formula & symmetry & system & functional & result \\
\hline
cubic NbCuCo$_{4}$ & #216 & - & SOGGA & near-Fermi-level density of states (DOS, window half-width ≈ 0.2 eV) 1.348 states/eV per atom; spin polarization ratio near the Fermi energy -54.22 %; highest spin magnetic moment among all atomic sites 0.773 Bohr magnetons \\
tetragonal Cu$_{2}$InBS$_{4}$ & #82 & neutral vacancy on the S sublattice ($\mathrm{V_{S}}$), S-rich regime & DFT-r2SCAN & unrelaxed formation energy E$_{f}$ 3.95 eV; total magnetic moment change ΔM 0.0 Bohr magnetons \\
CaZn2GaSi & I-4m2 & on the lattice of CaZn2AlSi & GAM & near-Fermi-level density of states (DOS, window half-width ≈ 0.2 eV) 0.166 states/eV per atom \\
trigonal MgGeTeO$_{6}$ & #163 & vacancy on the Ge sublattice ($\mathrm{V_{Ge}}$) & r2SCAN with HSE06 band edges & (3−/4−) CTL above the VBM 4.03 eV; (3−/4−) CTL below the CBM 0.70 eV \\